Simulation summary

We ran PBE+U on EuIr2C2 [Fddd] and found that its unit-cell volume is 589.6 Å³ and its number of formula units Z is 8. We ran PBE+U on hexagonal Cu2OSe [P-6m2] and found that its unit-cell volume is 53.73 Å³ and its number of atoms in the cell is 4. We ran DFT (r2SCAN) on orthorhombic RbVTe3 [C2221] and found that its unit-cell volume (20 atoms) is 661.5 Å³. When orthorhombic W2Si3C5 [Imm2] is calculated with MACE-MPA-0 (machine-learned potential), the unit-cell volume is 231.4 Å³, the number of atoms in the cell is 20 and the volume per atom is 11.57 Å³. We ran r2SCAN+rVV10 on monoclinic Tl2Hg2ZrI6 [C2/m] and found that its unit-cell volume is 879.3 Å³, its number of formula units Z is 2 and its volume per atom is 39.97 Å³. We ran PET-MAD-S 1.6 (machine-learned potential) on rhombohedral Mg2RhAl3 [R-3m] and found that its unit-cell volume (hexagonal axes, 18 atoms) is 300.3 Å³. We ran SevenNet-0 (machine-learned potential) on Sr3PbTe4 [P4/mmm] and found that its unit-cell volume (Z = 1) is 301.2 Å³. When monoclinic Tl2NpI2Cl4 [C2/m] is calculated with r2SCAN+rVV10, the unit-cell volume is 603.2 Å³ and the number of formula units Z is 2. When orthorhombic LaNi4Sn [Cmmm] is calculated with HSE12, the unit-cell volume is 189.3 Å³ and the number of atoms in the cell is 12. When Hf2CoCuGe2 [P3m1] is calculated with DFT-PBEsol, the unit-cell volume is 92.23 Å³, the number of atoms in the cell is 6 and the volume per atom is 15.37 Å³. We ran r2SCAN+rVV10 on rhombohedral Mg2ScTaO6 [R-3] and found that its unit-cell volume (hexagonal axes) is 656.4 Å³, its number of atoms in the cell is 60 and its volume per atom is 10.94 Å³. We ran r2SCAN+rVV10 on LaW2As5 [Pm] and found that its unit-cell volume is 334.9 Å³, its number of atoms in the cell is 16 and its volume per atom is 20.93 Å³. When MgCu2-type SrAl2 [Fd-3m] is calculated with PET-MAD-S 1.6 (machine-learned potential), the unit-cell volume is 565.5 Å³, the number of formula units Z is 8 and the volume per atom is 23.56 Å³. When TlBiSTe [R3m] is calculated with PET-OMAD-S (machine-learned potential), the unit-cell volume (hexagonal axes, 12 atoms) is 355.8 Å³. When monoclinic C6H4BCl3N2Se [C2/m] is calculated with r2SCAN+D3(BJ)+SOC, the unit-cell volume (68 atoms) is 964.5 Å³. When Y8TeSeS6 [Immm] is calculated with DFT-PBEsol, the unit-cell volume (32 atoms) is 695.0 Å³.